Computed values

crystal & space group & system & functional & result \\
\hline
Mg$_{6}$PdPt & R$\bar{3}$m, rhombohedral & - & r²SCAN & computed band gap 0.0 eV \\
Ca$_{3}$SiO & Pnma, orthorhombic & neutral missing O atom (v$_{O}$), O-rich growth conditions & r²SCAN & unrelaxed formation energy 7.42 eV; change of net moment 0.0 μB \\